Simulation summary

FeOCl [P42/m] by r2SCAN+rVV10 => volume of the unit cell 184.7 Å³, number of formula units Z 4
AlB3P4 [Imm2] by PBE+D3(BJ) => cell volume (16 atoms) 268.9 Å³
Y2Co7B3 [P6/mmm] by r2SCAN => volume of the conventional unit cell 276.5 Å³, number of atoms in the cell 24
ordered SnS1.25Se0.25Te0.5 [Cm] by PBE => cell volume (24 atoms) 665.0 Å³
MgPb4Se5 [Immm] by r2SCAN => volume of the conventional unit cell (Z = 2) 556.4 Å³
CuGe2O5 [Pmma] by r2SCAN+rVV10 => cell volume (16 atoms) 202.2 Å³
BiMg2InO6 [R3] by HSE06 => unit cell volume (hexagonal axes, 30 atoms) 350.4 Å³, volume per atom 11.68 Å³
ordered W0.5Mo0.5SeTe [Pmn2_1] by PET-OMat-S+D3(BJ) (machine-learned potential) => conventional cell volume (12 atoms) 275.7 Å³
CuAlSTe [I2_12_12_1] by vdW-DF2 => cell volume V 402.1 Å³, number of formula units Z 4
ordered Cd0.25Zn0.75S0.5Te0.5 [Pm] by LDA => unit cell volume 190.7 Å³, number of atoms in the cell 8, volume per atom 23.83 Å³
CoRuNiSi6 [P3m1] by MACE-MPA-0 (machine-learned potential) => cell volume V (9 atoms) 124.3 Å³, volume per atom 13.82 Å³
RhCo6Al [P-6m2] by r2SCAN => volume of the unit cell (Z = 1) 91.66 Å³
MoSi [P2_13] by SevenNet-0 (machine-learned potential) => unit-cell volume (Z = 4) 117.0 Å³, volume per atom 14.63 Å³
Al3VC2P2 [P-3m1] by HSEsol => unit cell volume 185.6 Å³, number of atoms in the cell 16
Ti3Ni3Si2B [P-62m] by PBE => unit cell volume (Z = 1) 111.1 Å³
YSc2InN4 [I-4m2] by PET-MAD-S 1.6+D3(BJ) (machine-learned potential) => conventional cell volume (16 atoms) 198.7 Å³, volume per atom 12.42 Å³
Hf2Fe2IrRhAlIn [I2_12_12_1] by HSE12 => cell volume V 484.3 Å³, number of atoms in the cell 32, volume per atom 15.14 Å³
Cd2SnO4 [Pbam] by vdW-DF2 => unit cell volume 195.9 Å³, number of formula units Z 2, volume per atom 13.99 Å³
dinickel germanide [P6_3/mmc] by PBEsol => cell volume V (Z = 2) 68.79 Å³
Hf2VWMn4 [R-3m] by PBEsol => cell volume V (hexagonal axes, Z = 3) 325.5 Å³
Ag12Al11SbSe12S12 [P1] by r2SCANh => unit-cell volume 1112 Å³, number of formula units Z 1
ordered Mg0.5Zn0.5O [Pm] by PBE+D3 => conventional cell volume 194.8 Å³, number of atoms in the cell 16, volume per atom 12.17 Å³
InAg3 [I4/mmm] by PBE => unit cell volume 151.9 Å³, number of formula units Z 2
CaRhAs [P42/mmc] by r2SCAN => conventional cell volume (6 atoms) 150.4 Å³
Pd6Sb2Se [P-62m] by r2SCAN => unit cell volume (9 atoms) 153.0 Å³, volume per atom 17.00 Å³
Cs2NiFeO4 [C2] by r2SCAN+U => unit cell volume (32 atoms) 579.2 Å³
Pb2F3 [P-3] by r2SCAN+rVV10 => unit cell volume (80 atoms) 1502 Å³, volume per atom 18.78 Å³
Li2HgSiO4 [Pnma] by r2SCAN => unit cell volume (32 atoms) 360.0 Å³
InTeI [P2_1/c] by PBE => volume of the unit cell 543.6 Å³, number of formula units Z 4, volume per atom 45.30 Å³
ordered CdSe0.5Te0.5 [P-4m2] by Stillinger-Weber (force field) => volume of the unit cell (4 atoms) 122.9 Å³, volume per atom 30.73 Å³
cubic perovskite RbZnF3 [Pm-3m] by r2SCAN => cell volume V 69.53 Å³, number of formula units Z 1
Rb2KZrSeClF4 [Imm2] by r2SCAN => unit-cell volume (Z = 2) 526.0 Å³